DFT results

Calculations on Cs2AuBr (Fm-3m) with vdW-DF-cx (remark: without LO-TO splitting) yield a top optical phonon of 89 cm-1. Calculations on recoil-free γ-ray resonance absorption by antimony-121 in AuSb2Sc6 (P-62m) with DFT (r2SCAN) yield an isomer shift against InSb (Sb) of 1.85 mm/s, a quadrupole coupling (Sb) of -0.16 mm/s, a field gradient Vzz (Sb) of 0.37 ×10²¹ V/m² and a field gradient's asymmetry (Sb) of 0.00. With DFT (r2SCAN), we obtain for Gd2S3-type Sc2O3 (Pnma) (at 300 K) a frequency below which heat is carried (50%) of 152 cm-1 and a frequency below which heat is carried (90%) of 368 cm-1. With DFT (r2SCAN), we obtain for AlCa2Zn2 (C2/m) a states at the Fermi level per eV per atom of its element (Ca 3d) of 0.59, a states at the Fermi level per eV per atom of its element (Zn 3d) of 0.009 and a states at the Fermi level per eV per atom of its element (Al 3p) of 0.63. With r2SCAN+rVV10, we obtain for SrAl2Cl8 (P2/c) an electrons per atom (filled shells, Al 3p) of 1.5, an electrons per atom (filled shells, Cl 3p) of 5.5 and a band centre from the valence band top (filled shells, Cl 3p) of -1.37 eV. Calculations on B2PAs (P-4m2) (+1.5% biaxial strain in the (100) plane, other dimensions held) with DFT (r2SCAN) yield an energy relative to the unstrained cell of 7.200 meV/atom and a mean in-plane stress, positive in tension of 5.895 GPa. Calculations on Sc2TeO6 (scandium tellurate) (P42/mnm) with DFT (r2SCAN) yield an energy of formation of -2.7 eV/atom. With r2SCAN+U+rVV10, we obtain for Br6FrMo (C2/c) an effective density of valence states at 300 K of 5.4e+19 per cm³, a distance to the next valence band of its spin of 0.07 eV and a distance to the valence top of the other spin of 0.27 eV. With r2SCAN+rVV10 with HSE06 band edges, we obtain for β-W(100) deposited on ferroelectric orthorhombic hafnium oxide (100) (remark: this method failed a lab check: a barrier's change between two metals on one substrate) an electron barrier of 1.33 eV and a hole barrier of 4.71 eV. Calculations on Te4YZr (P2/m) with r2SCAN+rVV10 yield an interband ε2 (0.5 eV) of 22, an interband ε2 (0.75 eV) of 8.5, an interband ε2 (1 eV) of 4.3, an interband ε2 (1.25 eV) of 5.5, an interband ε2 (1.5 eV) of 8.5 and an interband ε2 (2 eV) of 12. Calculations on BiO4Ru (P-1) with DFT (r2SCAN) yield a density of 8.20 g/cm³ and a cohesive energy of 4.52 eV/atom. Calculations on GeSi2Sn3 (P-1) with PET-MAD-S 1.6 (machine-learned potential) yield a longitudinal speed of sound in a polycrystal of 4.475 km/s, a transverse speed of sound in a polycrystal of 2.540 km/s and an elastic Debye temperature of 278.8 K. Calculations on migration of the Cu vacancy in epsilon-Cu3Sn (Cmcm) (path: the easiest) with r2SCAN on a learned potential's paths yield a migration barrier of 0.48 eV. Calculations on GeRh3 (I4/mcm) with DFT (r2SCAN) yield a volume of 14 Å³/atom. With HISS, we obtain for CLa6O5 (C2/m) a calculated band gap of 0.0 eV. Calculations on Ga2TiZn (P4/mmm) (on the lattice of MgTiGa2) with DFT (PBEsol) yield an elastic constant C13 of 41.15 GPa, an elastic constant C33 of 165.9 GPa, an elastic constant C44 of 46.61 GPa, a Poisson's ratio (Hill average) of 0.220, a longitudinal speed of sound in a polycrystal of 4.704 km/s and a transverse speed of sound in a polycrystal of 2.820 km/s.